compound; space group; functional; result
EuI2; P21/c; DFT-PBEsol; "unit cell volume 463.1 Å³; number of formula units Z 4; volume per atom 38.59 Å³"
tetragonal TiTaRu2; P4/mmm; DFT-PBE; "conventional cell volume 61.35 Å³; number of atoms in the cell 4; volume per atom 15.34 Å³"
trigonal NbSi7C8; P3m1; GFN1-xTB (tight binding); cell volume (Z = 1) 185.6 Å³
SnNbMoSe6; P3m1; rev-vdW-DF2; "cell volume V 203.2 Å³; number of formula units Z 1"